Calculated properties

| crystal | symmetry | system | method | remark | result |
|---|---|---|---|---|---|
| LiSrBi intermetallic | Pnma, No. 62 | - | r²SCAN+rVV10 | - | energy above hull 0.0 meV/atom; cohesive energy 3.05 eV/atom; density 5.88 g/cm³; formation energy with spin-orbit coupling -0.986 eV/atom |
| La₄O₄Se₃(100) on CsO(011) | - | - | r²SCAN+rVV10 | - | work of separation 0.35 J/m²; shortest distance across 2.22 Å; interface dipole 1.78 eV |
| alpha-CoI₂ | P3̄m1, No. 164 | r2SCAN+U+rVV10 relaxed structure | G0W0 from r²SCAN | - | calculated band gap 2.20 eV |
| potassium bismuth sulfide K₃BiS₃ | P2₁3, No. 198 | - | hybrid DFT (HSE06) | - | electronic permittivity 3.95; refractive index 1.99; birefringence 0.000; reflectance below the gap 0.109; electronic polarisability 24.3 Å³ per formula unit |
| copper tantalum vanadium selenide Cu₆TaVSe₈ | P4̄m2, No. 115 | - | DFT (r2SCAN) | - | band centre from the valence band top (filled shells, Se 4p) -3.40 eV |
| manganese gallium silicide Mn₂GaSi | P4/mmm, No. 123 | - | DFT (r2SCAN) | - | formation energy -0.21 eV/atom |
| Mo2InGaO8 | Imm2 | - | r²SCAN+rVV10 | - | density of states within about 0.4 eV of the Fermi level 0.237 states/eV per atom; spin polarisation near the Fermi level 78.57 %; largest spin moment on one atom 0.890 μB |
| potassium neodymium actinium sulfide K₄NdAc₃S₈ | R3̄m, No. 166 | - | r²SCAN+rVV10 | 4f levels left out | energy above hull 6 meV/atom; density 4.30 g/cm³; formation energy with spin-orbit coupling -2.162 eV/atom |
| La2NiSi | Amm2 | - | DFT (r2SCAN) | - | states at the Fermi level per eV per atom of its element (La 5d) 0.76; states at the Fermi level per eV per atom of its element (La 4f) 0.079; states at the Fermi level per eV per atom of its element (Ni 3d) 0.35; states at the Fermi level per eV per atom of its element (Si 3p) 0.29 |
| amorphous Hf₀.₇₉Al₀.₁₃Zr₀.₀₈O₁.₂N₀.₄₉ | - | - | r²SCAN with HSE06's shift | a learned potential made the glass | calculated Tauc gap 3.668 eV; refractive index at 633 nm 2.300 |
| C14H15ClN4O | P-1 | - | r²SCAN with spin–orbit coupling | - | r2SCAN gap with the coupling 3.23 eV |
| PbSnS2 | Amm2 | on the lattice of PbSnSe2 | optB86b-vdW | - | mean electron effective mass 0.18 m_e |
| CmHCl₂ | R3m, No. 160 | - | r²SCAN+rVV10 | - | formation energy -2.00 eV/atom |
| bismuth cobalt iridium oxide BiCoIrO₆ | P4₂nm, No. 102 | - | r²SCAN+U | - | mean electron effective mass 0.28 m_e |
| PrMn2GeSi | I4mm | - | DFT-PBEsol | - | density 7.313 g/cm³; mean distance to the nearest neighbour 2.488 Å; lattice constant a 3.918 Å; lattice constant c 10.40 Å; mean distance from the Pr site to its 16 nearest neighbours 3.152 Å |
| Zn2SeS | P3m1 | interstitial S | r²SCAN with HSE06 band edges | - | transition level above valence band (+1/0) 0.30 eV; transition level below conduction band (+1/0) 2.36 eV; transition level above valence band (0/-2) 2.34 eV; transition level below conduction band (0/-2) 0.31 eV |